Formula; Space group; Theory; Remark; Result
tetragonal NiPtZn₂; I4/mmm; r2SCAN meta-GGA; -; magnetic moment 0.00 μB/formula unit
orthorhombic GdCo₂IrPt₂; Imma; r2SCAN+SOC; another spin order may be lower; magnetic moment per formula unit 10.90 μB
monoclinic NiCr₂S₄; C2/m; HSE06 hybrid DFT; "doubtful; other calculations of this phase find no net moment"; total moment μ_tot 4.00 μB per formula unit
RaCa2Pt; Cmcm; r2SCAN+rVV10; -; total magnetic moment 0.00 μB per formula unit
rhombohedral NaNi₃(CO₃)₄; R32; r2SCAN+U; -; magnetic moment per formula unit 5.0 μB
SrFe2HfO6; R32; WC; not the ground state; net moment 6.75 μB/formula unit
LiCuRu4O8; F-43m; r2SCAN meta-GGA; -; total magnetic moment 6.00 μB/formula unit
CoAg; P-3m1; DFT (PBE); another spin order may be lower; total magnetic moment 1.67 μB/formula unit
orthorhombic CuNiVO₄; Cmcm; r2SCAN+rVV10; -; total magnetic moment per formula unit 0.00 μB
monoclinic Cs₂Rb₂Ge₄Ta₂O₁₅; C2; r2SCAN meta-GGA; -; total spin moment 0.00 μB per formula unit
tetragonal Ca₂CrO₃F; P4/nmm; r2SCAN meta-GGA; -; total spin moment per formula unit 0.00 μB
triclinic Na₂₆GaNb₇O₃₂; P1; r2SCAN meta-GGA; -; total magnetic moment 0.00 μB/formula unit
monoclinic Pt₂PbBi₂Sb; Pm; r2SCAN+rVV10; -; total magnetic moment 0.00 μB per formula unit
rhombohedral (POBr₃)(P₄O₉); R3m; r2SCAN+D4; -; total spin moment per formula unit 0.00 μB
orthorhombic EuIrGaSn; Amm2; r2SCAN meta-GGA; -; magnetic moment 6.98 μB/formula unit
triclinic Mn₂OF₅; P1; HSE06 hybrid DFT; -; net magnetic moment 0.00 μB per formula unit
tetragonal RhIn₃; P4₂/mnm; r2SCAN+rVV10; -; total magnetic moment 0.00 μB/formula unit
BaCa2Ti2H14; I4/mmm; r2SCAN meta-GGA; -; total magnetic moment per formula unit 0.00 μB
rhombohedral lithium hexafluoroaurate; R3̄; r2SCAN meta-GGA; -; M_tot per f.u. 0.00 μ_B
orthorhombic YSnS₂I; Pnma; r2SCAN+rVV10; -; total spin moment 0.00 μB/formula unit
CoAg2Cu; Pmm2; MS2; another spin order may be lower; net magnetic moment 1.92 μB/formula unit
trigonal TaReS₃Te; P3m1; HSE06+D3(BJ); another spin order may be lower; total spin moment per formula unit 0.58 μB
PtSiSb; Pbca; r2SCAN meta-GGA; -; net moment per formula unit 0.00 μB
tetragonal BeGa₂As₂I₂; P4̄2₁m; r2SCAN+rVV10; -; magnetic moment 0.00 μB per formula unit
orthorhombic Hf₆MoFe₅; Cmmm; r2SCAN meta-GGA; -; total spin moment 2.0 μB/formula unit
orthorhombic Rh₂WSn; Pmmn; r2SCAN meta-GGA; -; net moment per formula unit 0.00 μB
monoclinic LiFeS₂O₈; P2₁; PBE+U; -; magnetic moment 0.00 μB/formula unit
monoclinic CaLaNiMoO₆; Pc; r2SCAN+U; -; net moment per formula unit 0.00 μB
Ge2SeS; Pmn21; r2SCAN+D4; -; magnetic moment 0.00 μB per formula unit
trigonal Mn₂NiO₃; P3̄m1; r2SCAN meta-GGA; another spin order may be lower; magnetic moment 9.65 μB per formula unit
monoclinic InAlTe₃; Cc; HSEsol; -; total magnetic moment 0.00 μB/formula unit
orthorhombic KVCl₃; Pnma; r2SCAN+U; -; magnetic moment 0.00 μB/formula unit